Computed values

[DFT-r2SCAN] HgB4Se4 (P-3m1): net moment = 0.00 μB/formula unit
[DFT-r2SCAN] Ta₂MoRe (Fm-3m): net moment = 0.00 μB/formula unit
[DFT-r2SCAN] MnRhPtAl (I-4m2): net moment = 0.00 μB/formula unit
[DFT (LDA)] YUBi₂ (P4/mmm) (remark: another spin order may be lower): net moment = 2.62 μB/formula unit
[DFT-r2SCAN] Ce₂O(PO₄)₂ (Cmce): net moment = 0.00 μB/formula unit
[DFT-r2SCAN] Pd₅Ag₂Si₃ (Pnma): net moment = 0.00 μB/formula unit
[DFT-r2SCAN] Mn4FePtNi4 (P4/m) (remark: another spin order may be lower): net moment = 22.23 μB/formula unit
[DFT-r2SCAN] Tl₃TaO₄ (Imm2): net moment = 0.00 μB/formula unit
[DFT-r2SCAN] YMgIr (P-62m): net moment = 0.00 μB/formula unit
[r²SCAN+rVV10] K₂LiCoH₆ (P-3m1): net moment = 0.00 μB/formula unit
[DFT-PBEsol] TaV₃Te₂ (C2/m): net moment = 0.00 μB/formula unit
[DFT-r2SCAN] Al7BN8 (P3m1): net moment = 0.00 μB/formula unit
[DFT-r2SCAN] ThFe2Al3 (Cmmm): net moment = 0.00 μB/formula unit
[r²SCAN+rVV10] VO(AsO₄) (P4/nmm): net moment = 0.00 μB/formula unit
[r²SCAN+rVV10] matlockite PbClF: net moment = 0.00 μB/formula unit
[DFT-r2SCAN] YMg9 (P-6m2): net moment = 0.00 μB/formula unit
[DFT-r2SCAN] Cu3AmTe3 (R-3): net moment = 6.19 μB/formula unit
[DFT-r2SCAN] Li2CaB2O5 (P21/m): net moment = 0.00 μB/formula unit
[r²SCAN+rVV10] Ba3OsN3 (P63/m): net moment = 0.00 μB/formula unit
[DFT-r2SCAN] VMoPd₁₀ (C2/m) (remark: another spin order may be lower): net moment = 1.17 μB/formula unit
[r²SCAN+U] Fe₂F₅ (C2/c): net moment = 0.00 μB/formula unit
[r²SCAN+rVV10] InGeTe3 (R-3): net moment = 0.00 μB/formula unit
[DFT-HSE06] SrMg₂N₂ (P-3m1): net moment = 0.00 μB/formula unit
[r²SCAN0] Ba₂O(SO₄) (C2/m): net moment = 0.00 μB/formula unit
[DFT-r2SCAN] Sc₂Ti₂B₅C (P3m1): net moment = 0.00 μB/formula unit
[r²SCAN+U] CaV₂O₄ (P2₁/c): net moment = 0.00 μB/formula unit
[r²SCAN+rVV10] Pb₂Se₃ (C2/m): net moment = 0.00 μB/formula unit
[DFT-r2SCAN] RbBaFe₄P₄ (P4/mmm): net moment = 0.00 μB/formula unit
[DFT-r2SCAN] As2O (Pmmn): net moment = 0.00 μB/formula unit
[DFT-r2SCAN] V2Ni3Si (P63/mmc): net moment = 3.87 μB/formula unit
[DFT-r2SCAN] PuCuHg (P6₃/mmc): net moment = 0.00 μB/formula unit
[DFT-r2SCAN] HoCo₂P₂ (I4/mmm) (remark: 4f moments left out; the magnetic order is undecided): net moment = 0.00 μB/formula unit